At the DFT-PBEsol level, Ge substituting for In (site 1 of 2) in Pd12In3Sn in P4/mmm (1 in 6) shows a mean density of states in a window of roughly ±0.4 eV centred on EF of 0.687 states/eV per atom.
At the r²SCAN+rVV10 level, a CaAg(010) (Cmcm)/NdMg2(111) (Fd-3m) junction shows an interfacial work of separation of 1.29 J m-2, a shortest interatomic distance across the interface of 2.85 Å and a contact potential Vc of -1.07 eV.
According to PBEsol+U, of the electrons alone, at long wavelengths, Rb6Mn2ZrO2F10 in I4/mmm, no. 139 has a refractive index n of 1.609 and a Δn of 0.103.
According to DFT (r2SCAN), LaCe2Pd4Si4 in Immm, no. 71 has a mean atoms-in-molecules (AIM) basin volume for La of 21.7 Å3, a mean atoms-in-molecules (AIM) basin volume for Ce of 20.6 Å3, a mean atoms-in-molecules (AIM) basin volume for Pd of 21.3 Å3 and a mean atoms-in-molecules (AIM) basin volume for Si of 18.2 Å3.
At the r²SCAN+SOC level, electrons in Pb9TiO11 in P4 shows a thermoelectric power at 600 K and a carrier density of 1e+18 cm⁻³ of -530 uV/K, a thermoelectric power at 600 K and a carrier density of 1e+19 cm⁻³ of -336 uV/K, a thermoelectric power at 600 K and a carrier density of 1e+20 cm⁻³ of -165 uV/K and a thermoelectric power at 600 K and a carrier density of 1e+21 cm⁻³ of -58 uV/K.
According to hybrid DFT (HSE06), the AgGaSeS (110) surface in Cc, no. 9 (top layer Ag, then Se, from the bulk band edges) has a CBM depth below vacuum of 4.25 eV.
According to r²SCAN with HSE06 band edges, N on O's site in BaSi2O5 in Pnma (site 4c at 0.34 0.25 0.04) (remark: further charges may be stable) has a number of unpaired electrons (q = 0) of 1 and a number of unpaired electrons (q = -1) of 0.00.
According to r²SCAN+rVV10, KLaSiS4 in P21 has an rms vibrational amplitude of K in the a direction at 298 K of 0.174 Å, a square root of the b-axis mean-square displacement of K at 298 K of 0.170 Å, a K c-axis RMS displacement at 298 K of 0.128 Å, an rms vibrational amplitude of La in the a direction at 298 K of 0.103 Å, a square root of the b-axis mean-square displacement of La at 298 K of 0.126 Å and a La c-axis RMS displacement at 298 K of 0.110 Å.
At the hybrid DFT (HSE06) level, Sr2MnO3 in Immm, no. 71 (remark: without LO-TO splitting) shows a top zone-centre optical mode of 527 cm⁻¹.
At the DFT (r2SCAN) level, IrO3 in R-3c shows a position of the reflectivity dip of 600 nm and a minimum reflectance of the dip of 39 %.
According to r²SCAN+rVV10, Rb4U3PuTe8 in R-3m, no. 166 has a local magnetic moment on U of 2.76 μ_B and a local magnetic moment on Pu of 5.12 μ_B.
At the DFT (r2SCAN) level, ScMoMn4 in F-43m, no. 216 shows a volume-normalised absorption cross-section of a small spherical particle in water over 400–700 nm of 12 μm²/μm³ and a volume-normalised absorption cross-section of a small spherical particle in water over 700–1350 nm of 4.1 μm²/μm³.
At the DFT (r2SCAN) level, BaSrPd4In2 in P-6m2 shows a 5p-projected electron count per In site in the occupied bands of 2.3 and a barycentre of the filled part of the In 5p band referenced to the Fermi energy of -2.51 eV.
According to r²SCAN+rVV10, C26H29HgNO3 in P1, no. 1 has a band gap pressure coefficient of -69.9 meV/GPa, a computed dE_g/d ln V of 0.74 eV, a computed volume deformation potential of the minimum direct band gap of 0.45 eV and a bulk modulus of elasticity of 10.6 GPa.
According to DFT-PBEsol, MgCu2S2Se in I-4m2 has a theoretical density of 4.161 g/cc, an average nearest-neighbor distance of 2.282 Å, a unit-cell parameter a of 3.836 Å, a unit-cell parameter c of 15.97 Å and an average of the 4 shortest interatomic distances from the Cu site of 2.293 Å.
At the DFT (r2SCAN) level, the Ba3Sn5 (111) surface in Cmcm, no. 63 (top layer Ba, then Ba and Sn) shows an outward displacement of the outermost Ba atoms relative to the slab centre of -0.31 Å.
According to DFT-PBEsol, In2AlGaSe4 in P1 (+1.6% biaxial strain in the (010) plane) has an electron effective mass of 0.18 mₑ.
According to DFT (r2SCAN), Cu2GaZn3 in P-4m2, no. 115 (on the lattice of Cu2GaAl3) has an ab-plane electron-phonon resistivity at 300 K of 6.787 micro-ohm cm, a c-axis electron-phonon resistivity at 300 K of 7.439 micro-ohm cm, a λe-ph of 0.522 and an electron mean free path at 300 K of 11.39 nm.
At the DFT (r2SCAN) level, Mg3Au2Ga2 in Cmmm, no. 65 shows a Fermi-level density of states of 0.30 per eV per atom.
According to hybrid DFT (HSE06), H_{i} in Pb2(SO4)F2 (lead fluoride sulfate) in C2/c, no. 15 has a (1+/1-) transition level above the valence band of 3.29 eV and a (1+/1-) transition level below the conduction band of 1.76 eV.
At the GW (G₀W₀@r²SCAN) level, BaSr3O8 in Fmmm, no. 69 (-1% uniaxial strain along [001]) shows a computed smallest valence-to-conduction band gap at the same k-point of 5.040 eV.
At the mBEEF level, SrBe2N2 in I4/mcm, no. 140 (on the lattice of BaBe2N2) shows a computed smallest valence-to-conduction band gap at the same k-point of 1.591 eV.
According to DFT (r2SCAN), Ni3Pt4B2 in C2/m, no. 12 has a 450 nm reflectance of 55 %, a 550 nm reflectance of 59 %, a 633 nm reflectance of 62 % and a 650 nm reflectance of 64 %.
At the DFT (r2SCAN) level, BaLaON in Pca21 (at 600 K) shows a cubic anharmonic force as a percentage of the harmonic force at classical thermal displacements of 25, a percentage contribution of four-phonon processes to the scattering of heat-carrying phonons of 15 and a percentage of κ_lat carried by phonon coherences of 14.
According to r²SCAN+rVV10, Y3InO in P1, no. 1 has a Fermi-level density of states of 0.44 per eV per atom.
According to r²SCAN+rVV10, the Sc2SnTe4 (0001) surface in R-3m, no. 166 has a surface energy per unit area of 0.14 J m-2.
According to hybrid DFT (HSE06), Si on Mg's site in Mg2SiSe4 in Pnma (site 4a at 0 0 0) has a (2+/1+) double donor level above the valence band of 0.98 eV, a (2+/1+) double donor level below the conduction band of 2.08 eV, a (1+/0) donor level above the valence band of 1.23 eV and a (1+/0) donor level below the conduction band of 1.84 eV.
At the HSE06+SOC level, holes in InF3 (indium fluoride) in R-3c, no. 167 shows a thermoelectric power at 600 K and a carrier density of 1e+18 cm⁻³ of 817 uV/K, a thermoelectric power at 600 K and a carrier density of 1e+19 cm⁻³ of 619 uV/K, a thermoelectric power at 600 K and a carrier density of 1e+20 cm⁻³ of 421 uV/K and a thermoelectric power at 600 K and a carrier density of 1e+21 cm⁻³ of 224 uV/K.
At the r²SCAN+rVV10 level, a BaTiO3(11-20) (R3m)/InP(110) (F-43m) junction shows an interfacial work of separation of 1.13 J m-2, a shortest interatomic distance across the interface of 2.21 Å and an interface dipole of -1.87 eV.
According to hybrid DFT (HSE06), C24H22CuN4O10S2 in P-1, no. 2 has a largest magnitude of the magnetisation integrated over one Cu-centred atomic sphere of 0.76 μ_B.
According to DFT (r2SCAN), Gd3Pd6Sb5 in Pmmn has a Pd–Sb nearest-neighbor distance of 2.59 Å, a Gd–Pd nearest-neighbor distance of 3.25 Å and a Gd–Sb nearest-neighbor distance of 3.26 Å.
At the r²SCAN+rVV10 level, C10H12Cl2CuN4O2 in P-1, no. 2 shows a 3d-projected electron count per Cu site in the occupied bands of 9.3, a centroid of the occupied Cu 3d PDOS (E_VBM = 0) of -2.20 eV, a 2p-projected electron count per C site in the occupied bands of 2.5, a centroid of the occupied C 2p PDOS (E_VBM = 0) of -5.77 eV, a 2p-projected electron count per O site in the occupied bands of 4.1 and a centroid of the occupied O 2p PDOS (E_VBM = 0) of -4.97 eV.